Q: What does r2SCAN+rVV10 give for LiAlF$_{4}$ (lithium aluminum tetrafluoride) (space group C2/c, No. 15)?
A: The density is 2.66 g/cm3 and the cohesive energy is 5.15 eV atom⁻¹.

Q: What does MS2 give for bcc vanadium metal?
A: The density of states N(E) averaged over approximately E$_{F}$ ± 0.4 eV is 1.616 states/eV per atom.

Q: What does PBE give for defect chalcopyrite ZnGa2Se4 (space group I-4)?
A: The density is 4.93 g/cm3, the energy relative to competing phases is -24 meV atom⁻¹ and the cohesive energy is 3.05 eV atom⁻¹.
Measurements on it find a density of 5.21 g/cm³ (defect chalcopyrite, structure type marked uncertain).

Task: estimate the vdW-DF-cx result for Cl$_{2}$NbS$_{2}$ (space group C2/m, No. 12).
Answer: density 3.52 g/cm3 and energy relative to competing phases -39 meV atom⁻¹
In experiments on it, the density is 3.45 g/cm³ (monoclinic, X-ray density).

Task: estimate the PBE result for CsIF6 (space group Fm-3m).
Answer: net magnetic moment μ 0.00 μ_B/atom

Task: estimate the DD-RSH-CAM with spin-orbit coupling result for Br$_{2}$Se$_{2}$Sn$_{3}$ (space group C2/m, No. 12).
Answer: calculated difference between the lowest direct and fundamental band gaps (E$_{dir}$ − E$_{g}$) in DD-RSH-CAM 0.36 eV

Q: What does r2SCAN give for Be2AlF7 (space group C2/m)?
A: The net magnetic moment μ is 0.00 μ_B/atom.

Task: estimate the phonons alone in r2SCAN, at 300 K result for HfRu3C (space group Pm-3m).
Answer: electron λ$_{mfp}$ (300 K, r2SCAN) 17.6 nm